Formula & Space group & Theory & Result \\
\hline
Rb$_{2}$KAu$_{3}$Sb$_{2}$ (rubidium potassium gold antimonide) & R-3m, rhombohedral & r2SCAN + spin-orbit coupling & valence spin splitting 0.00 meV; valence spin splitting coefficient α 0.00 eV Å; conduction spin splitting 0.00 meV; conduction spin splitting coefficient α 0.00 eV Å \\
RbH$_{2}$I$_{3}$O$_{9}$ & P1, triclinic & r2SCAN + spin-orbit coupling & valence spin splitting 6 meV; conduction spin splitting 31 meV \\
C$_{3}$H$_{5}$CdCl$_{3}$N$_{2}$ & C2/c, monoclinic & r2SCAN + spin-orbit coupling & valence spin splitting 0.00 meV; valence spin splitting coefficient α 0.00 eV Å; conduction spin splitting 0.00 meV; conduction spin splitting coefficient α 0.00 eV Å \\
RbScS$_{2}$ (rubidium scandium sulfide) & R-3m, rhombohedral & r2SCAN + spin-orbit coupling & valence spin splitting 0.00 meV; valence spin splitting coefficient α 0.00 eV Å; conduction spin splitting 0.00 meV; conduction spin splitting coefficient α 0.00 eV Å \\
Cs$_{2}$PoBr$_{6}$ & Fm-3m, cubic & r2SCAN + spin-orbit coupling & valence spin splitting 0.00 meV; valence spin splitting coefficient α 0.00 eV Å; conduction spin splitting 0.00 meV; conduction spin splitting coefficient α 0.00 eV Å \\
Y2WO3(SeO3)3 & P-1 & r2SCAN + spin-orbit coupling & valence spin splitting 0.00 meV; valence spin splitting coefficient α 0.00 eV Å; conduction spin splitting 0.00 meV; conduction spin splitting coefficient α 0.00 eV Å \\
As$_{2}$Se$_{2}$S & P-1, triclinic & r2SCAN + spin-orbit coupling & valence spin splitting 0.00 meV; valence spin splitting coefficient α 0.00 eV Å; conduction spin splitting 0.00 meV; conduction spin splitting coefficient α 0.00 eV Å \\
LiAuBr$_{4}$ (lithium gold bromide) & P2$_{1}$/c, monoclinic & r2SCAN + spin-orbit coupling & valence spin splitting 0.00 meV; valence spin splitting coefficient α 0.00 eV Å; conduction spin splitting 0.00 meV; conduction spin splitting coefficient α 0.00 eV Å \\
RbGeCl$_{2}$F & P2$_{1}$/m, monoclinic & r2SCAN + spin-orbit coupling & valence spin splitting 0.00 meV; valence spin splitting coefficient α 0.00 eV Å; conduction spin splitting 0.00 meV; conduction spin splitting coefficient α 0.00 eV Å \\
NaCd4P3 & R-3m & r2SCAN + spin-orbit coupling & valence spin splitting 0.00 meV; valence spin splitting coefficient α 0.00 eV Å; conduction spin splitting 0.00 meV; conduction spin splitting coefficient α 0.00 eV Å \\
Ba6Ti2Nb10Si8O51 & P1 & r2SCAN + spin-orbit coupling & valence spin splitting 1 meV; conduction spin splitting 0.00 meV \\
Rb$_{2}$Pb$_{3}$Cl$_{8}$ (rubidium lead chloride) & C2/m, monoclinic & r2SCAN + spin-orbit coupling & valence spin splitting 0.00 meV; valence spin splitting coefficient α 0.00 eV Å; conduction spin splitting 0.00 meV; conduction spin splitting coefficient α 0.00 eV Å \\
ThSn$_{2}$O$_{6}$ (thorium tin oxide) & C2/m, monoclinic & r2SCAN + spin-orbit coupling & valence spin splitting 0.00 meV; valence spin splitting coefficient α 0.00 eV Å; conduction spin splitting 0.00 meV; conduction spin splitting coefficient α 0.00 eV Å \\
BaAuSeF & Cmme & r2SCAN + spin-orbit coupling & valence spin splitting 0.00 meV; valence spin splitting coefficient α 0.00 eV Å; conduction spin splitting 0.00 meV; conduction spin splitting coefficient α 0.00 eV Å \\
AgAl$_{2}$O$_{2}$(AsO$_{4}$) & C2/c, monoclinic & r2SCAN + spin-orbit coupling & valence spin splitting 0.00 meV; valence spin splitting coefficient α 0.00 eV Å; conduction spin splitting 0.00 meV; conduction spin splitting coefficient α 0.00 eV Å \\
HgGa$_{2}$Te$_{2}$S$_{2}$ & C2, monoclinic & r2SCAN + spin-orbit coupling & valence spin splitting 18 meV; valence spin splitting coefficient α 0.54 eV Å; conduction spin splitting 0.00 meV; conduction spin splitting coefficient α 0.19 eV Å \\